Calculated properties

DFT-r2SCAN run on Ca3Pt8As (R3m) finished: wavelength of the reflectance dip = 580 nm, minimum reflectance of the dip = 53 %